Simulation summary

formula & space group & theory & reflectance (450 nm) [%] & reflectance (550 nm) [%] & reflectance (633 nm) [%] & reflectance (650 nm) [%] \\
\hline
FeNiCu & Imm2 & r²SCAN & 61 & 61 & 60 & 60 \\